Simulation summary

PBEsol gives Co5 Ir3 Rh1 Ti3 [P2/m] a formation energy of -0.48 eV/atom.
r²SCAN+rVV10 gives LiBrO<sub>4</sub>·3H<sub>2</sub>O [P6<sub>3</sub>mc] a formation energy of -0.82 eV/atom.
r2SCAN gives Cl1 F1 H1 K1 [Ima2] a formation energy of -1.94 eV/atom.
r2SCAN gives Rh5 W3 [Cmmm] a formation energy of -0.16 eV/atom.
r²SCAN+rVV10 predicts that Be1 Cd2 Te3 [Cmc2<sub>1</sub>] has a formation energy of -0.48 eV/atom.
r2SCAN predicts that Pd12 Sb3 Zn1 [P4/mmm] has a formation energy of -0.38 eV/atom.
r2SCAN gives F6 Rb5 [C2/m] a formation energy of -2.56 eV/atom.
MACE-MPA-0 (machine-learned potential) predicts that Mn5Rh [P-62m] has a formation energy of -0.07 eV/atom.
r2SCAN predicts that In1 O4 P1 [C222<sub>1</sub>] has a formation energy of -2.14 eV/atom.
r²SCAN+rVV10 gives Np1 Se6 Tl3 U2 [C2/m] a formation energy of -1.25 eV/atom.
r2SCAN gives Ag2 Ca3 Pd2 [Cmmm] a formation energy of -0.45 eV/atom.
AM05 predicts that Cr1 Mn1 W2 [Fm-3m] has a formation energy of 0.06 eV/atom.
PBEsol+D3(BJ) gives a 2D sheet of As1 Cu1 O2 [P-1] (1 layer thick) (remark: doubtful: it includes the strain energy of another functional's geometry) a formation energy of -0.61 eV/atom.
HSE06+D3(BJ) gives Br2 La2 Sn1 [P-3m1] a formation energy of -1.75 eV/atom.
SOGGA gives Na3 S4 Ta1 [P-43m] a formation energy of -1.01 eV/atom.
RPBE gives MoSi2-type Hf2Cu [I4/mmm] a formation energy of -0.16 eV/atom.